Fe$_{3}$CoB$_{2}$ in Cmmm | revTPSS | calculated band gap: 0.0 eV
RbCuCrTeSeS in P21/m | DFT-r2SCAN | μ$_{0M}$: 0.20 T | DOS spin polarization at E$_{F}$: 38 %
Y$_{2}$Ga$_{4}$Al$_{3}$ in Cmce | DFT-r2SCAN | ħω_p (intraband, unscreened): 4.16 eV | lowest bare plasma energy over all polarisations: 3.25 eV | energy of the lowest-lying plasmon: 14.40 eV | plasmonic figure of merit −ε′/ε″ at 633 nm: 0.26 | solar energy absorption of an opaque layer: 33 % | visible transmittance T$_{vis}$ at a film thickness of 10 nm: 14 %
ordered Ga$_{0.875}$Al$_{0.125}$P in F$\bar{4}$3m, interstitial Ga ($\mathrm{Ga_{i}}$) | r2SCAN with HSE06 band edges (remark: further charges may be stable) | (+1/0) defect level above the top of the valence band: 2.23 eV | (+1/0) defect level below the bottom of the conduction band: 0.04 eV
Fm-3m CaF2(111) on R-3m RbDyO2(10-14) | r2SCAN+rVV10 | work of separation: 0.630 J/m2 | minimum interfacial distance: 2.39 angstrom | interface dipole barrier: 1.28 eV
Na2CaAsF in P4/mmm | r2SCAN shifted to the HSE06 gap | calculated energy difference ΔE (absorption onset minus band gap): 0.10 eV | lowest photon energy with direct absorption coefficient α$_{dir}$ ≥ 10 μm⁻¹: 2.20 eV | α at 589 nm (direct transitions only): 6.1 per μm | ideal solar cell efficiency for a 0.5 μm thick absorber with direct absorption only: 21.5 %
KCuPO4 in Pbca | DFT-HSE06 | maximum magnitude of the atomic-sphere moment μ(Cu): 0.75 μ_B
Mo2O5 in Pnna | r2SCAN+U | modulus of rigidity (G): 27 GPa | Young modulus: 68 GPa
SrMn$_{2}$O$_{4}$ in Pmmn | r2SCAN+U | m$_{h}$* (∥ a): 4.3 m_0 | hole mass parallel to the c-axis: 9.1 m_0 | hole effective mass along the b axis: 46 m_0
NaMgSnCl$_{6}$ in P$\bar{3}$1c | DFT-HSE06 | maximum magnitude of the atomic-sphere moment μ(Sn): 0.27 μ_B
AuTlCl$_{4}$ in C2/m | r2SCAN+rVV10 | volumetric mass density: 5.270 g cm⁻³ | average distance from each atom to its closest neighbor: 2.460 angstrom | cell parameter a: 7.557 angstrom | lattice parameter b: 12.09 angstrom | cell length c: 3.991 angstrom | interaxial angle β in the conventional cell: 110.1 deg
Ca3Al2P4 in C2/c, Li on Ca's site, site 8f at 0.12 0.37 0.97 | DD-RSH-CAM | (0/-1) defect level above the top of the valence band: 0.02 eV | (0/-1) defect level below the bottom of the conduction band: 2.10 eV
TiGeN$_{2}$O in Cc | PBEsol+U | calculated E$_{g}$ (direct): 2.706 eV
Fe3ScO6 in Ia-3 | DFT-r2SCAN | modulus of rigidity (G): 76 GPa | Young modulus: 202 GPa
amorphous Nb65Ti35 oxide | r2SCAN+rVV10 (remark: a learned potential made the glass) | gravimetric density: 4.209 g cm⁻³ | Young modulus: 83.434 GPa | ⟨CN_cation⟩: 5.587 | average bond distance: 1.951 angstrom | formation energy: -2.983 eV atom⁻¹
ZrMo$_{2}$O$_{8}$ in C2/m, missing O atom ($\mathrm{v_{O}}$), 4i site at (0.16, 0, 0.28) | DD-RSH-CAM (remark: further charges may be stable) | (+2/+1) defect level above the top of the valence band: 4.24 eV | (+2/+1) defect level below the bottom of the conduction band: 1.68 eV
CsKAl$_{2}$Cl$_{8}$ in R$\bar{3}$ | r2SCAN+rVV10 shifted to the HSE06 gap | n(0): 1.61 | electronic contribution to the dielectric constant: 2.58 | n(589 nm): 1.62 | optical anisotropy Δn in the long-wavelength limit: 0.001 | 589 nm birefringence: 0.001 | reciprocal dispersive power: 53
Na$_{2}$SrMnBr$_{8}$ in P2/m | r2SCAN+U+rVV10 shifted to the HSE06 gap | calculated energy difference ΔE (absorption onset minus band gap): 0.19 eV | lowest photon energy with direct absorption coefficient α$_{dir}$ ≥ 10 μm⁻¹: 0.97 eV | α at 589 nm (direct transitions only): 20 per μm | ideal solar cell efficiency for a 0.5 μm thick absorber with direct absorption only: 17.1 %
Li4CrO4 in Cmcm | r2SCAN+U | main component V$_{zz}$ of the EFG tensor at Cr: 4.04 ×10²¹ V/m² | quadrupole asymmetry parameter for chromium: 0.25 | modulus of the chromium nuclear quadrupole coupling e²Qq/h: 14.6 MHz | highest nuclear quadrupole resonance frequency of chromium: 7.40 MHz
Sr4Rh2TiO9 in P321 | DFT-HSE06 | calculated band gap: 3.8 eV
BaSr$_{2}$Zn in P4mm | DFT-r2SCAN | mean Bader charge on barium atoms: 0.82 e | mean Bader charge on strontium atoms: 0.41 e | mean Bader charge on zinc atoms: -1.63 e
C15 LaAl$_{2}$ | AM05 | density of states within about 0.2 eV of the Fermi energy: 0.638 states/eV per atom
Fe$_{2}$CoNiGe$_{8}$ in Immm | vdW-DF2 (remark: doubtful: it includes the strain energy of another functional's geometry) | mixing energy relative to FeCoGe$_{4}$ and FeNiGe$_{4}$ in the Cmmm structure: -2.945 meV atom⁻¹
CsScSnF6 in P3 | DFT-HSE06 | calculated band gap: 6.0 eV